DFT results

| Crystal | Symmetry | Functional | Result |
|---|---|---|---|
| AlSiGe$_{2}$C$_{3}$N | Pm | r2SCAN+D3(BJ)-ATM | unit cell volume (8 atoms) 89.17 Å³; volume per atom 11.15 Å³ |
| RbPbI2Br | P4/mmm | GGA-PBEsol | unit cell volume 228.8 Å³; number of formula units Z 1 |